Computed values

1. Zr2NiAu3Al2 (#156): r²SCAN interband ε2 (3 eV) 18, interband ε2 (5 eV) 9.4
2. La8P3Te4Se (#166): r²SCAN+rVV10 interband ε2 (0.5 eV) 30, interband ε2 (0.75 eV) 12, interband ε2 (1 eV) 14, interband ε2 (1.25 eV) 5.1, interband ε2 (1.5 eV) 2.5, interband ε2 (2 eV) 1.6
3. Sc4Sb2PSe (#10): r²SCAN interband ε2 (0.5 eV) 4.5, interband ε2 (0.75 eV) 7.8, interband ε2 (1 eV) 9.2, interband ε2 (1.25 eV) 11, interband ε2 (1.5 eV) 11, interband ε2 (2 eV) 10
4. Fe2Ni9Rh (#123): r²SCAN interband ε2 (0.5 eV) 52, interband ε2 (0.75 eV) 37, interband ε2 (1 eV) 36, interband ε2 (1.25 eV) 39, interband ε2 (1.5 eV) 38, interband ε2 (2 eV) 29
5. BaCa2La (#160): r²SCAN interband ε2 (0.5 eV) 59, interband ε2 (0.75 eV) 32, interband ε2 (1 eV) 31, interband ε2 (1.25 eV) 24, interband ε2 (1.5 eV) 20, interband ε2 (2 eV) 14
6. GaZr4N3 (#194): r²SCAN interband ε2 (0.5 eV) 60, interband ε2 (0.75 eV) 58, interband ε2 (1 eV) 60, interband ε2 (1.25 eV) 38, interband ε2 (1.5 eV) 33, interband ε2 (2 eV) 26
7. Mg4AuIn2 (#139): r²SCAN interband ε2 (3 eV) 8.3, interband ε2 (5 eV) 1.8
8. Hf2PdGe2 (#12): r²SCAN interband ε2 (3 eV) 14, interband ε2 (5 eV) 11
9. GdCu3Mn4O12 (#204): r²SCAN+U interband ε2 (3 eV) 6.2, interband ε2 (5 eV) 6.3
10. W2Ni5Pt5 (#12): r²SCAN interband ε2 (0.5 eV) 91, interband ε2 (0.75 eV) 69, interband ε2 (1 eV) 65, interband ε2 (1.25 eV) 54, interband ε2 (1.5 eV) 48, interband ε2 (2 eV) 42
11. NbZn4 (#74): r²SCAN interband ε2 (3 eV) 12, interband ε2 (5 eV) 19
12. LaScSi3 (#63): r²SCAN interband ε2 (0.5 eV) 73, interband ε2 (0.75 eV) 46, interband ε2 (1 eV) 39, interband ε2 (1.25 eV) 31, interband ε2 (1.5 eV) 27, interband ε2 (2 eV) 19
13. Ce2Ir2Pb (P4/mbm): r²SCAN interband ε2 (3 eV) 19, interband ε2 (5 eV) 9.4
14. Y3RhAu2Zn3 (#189): r²SCAN interband ε2 (3 eV) 10, interband ε2 (5 eV) 6.3
15. ScZrZn6 (#38): r²SCAN interband ε2 (0.5 eV) 91, interband ε2 (0.75 eV) 62, interband ε2 (1 eV) 52, interband ε2 (1.25 eV) 28, interband ε2 (1.5 eV) 23, interband ε2 (2 eV) 16
16. Sc4Pd3Ag (#123): r²SCAN interband ε2 (0.5 eV) 16, interband ε2 (0.75 eV) 8.5, interband ε2 (1 eV) 12, interband ε2 (1.25 eV) 8.8, interband ε2 (1.5 eV) 6.8, interband ε2 (2 eV) 4.9
17. Ni2MnIn (#139): r²SCAN interband ε2 (0.5 eV) 9.3, interband ε2 (0.75 eV) 9.6, interband ε2 (1 eV) 12, interband ε2 (1.25 eV) 9.5, interband ε2 (1.5 eV) 11, interband ε2 (2 eV) 13
18. Zr3Rh2AuAl3 (#189): r²SCAN interband ε2 (3 eV) 15, interband ε2 (5 eV) 9.2
19. rock salt NbC (#225): r²SCAN interband ε2 (3 eV) 8.7, interband ε2 (5 eV) 13
20. VFe5 (#123): r²SCAN interband ε2 (3 eV) 22, interband ε2 (5 eV) 6.4
21. ScIr2PdB (#123): r²SCAN interband ε2 (0.5 eV) 24, interband ε2 (0.75 eV) 28, interband ε2 (1 eV) 35, interband ε2 (1.25 eV) 25, interband ε2 (1.5 eV) 21, interband ε2 (2 eV) 30
22. BaRh3BAs (#63): r²SCAN interband ε2 (0.5 eV) 15, interband ε2 (0.75 eV) 18, interband ε2 (1 eV) 23, interband ε2 (1.25 eV) 28, interband ε2 (1.5 eV) 25, interband ε2 (2 eV) 21
23. Nb4MoMn (#123): r²SCAN interband ε2 (3 eV) 22, interband ε2 (5 eV) 16
24. Ca2Au5Zn12 (#166): r²SCAN interband ε2 (3 eV) 8.0, interband ε2 (5 eV) 5.1